Task: estimate the r2SCAN with HSE06 band edges result for Li on Ca's site in Ca4NiO6 [R-3c] (site 6a at 0 0 0.25).
Answer: (0/+) donor level above the valence band 0.72 eV, (0/+) donor level below the conduction band 2.32 eV, (-/0) acceptor level above the valence band 0.77 eV and (-/0) acceptor level below the conduction band 2.27 eV

Task: estimate the r2SCAN with HSE06 band edges result for Si on B's site in BaZn(BO3)F [P-6].
Answer: (0/+) donor level above the valence band 3.07 eV, (0/+) donor level below the conduction band 2.40 eV, (-/0) acceptor level above the valence band 3.94 eV and (-/0) acceptor level below the conduction band 1.53 eV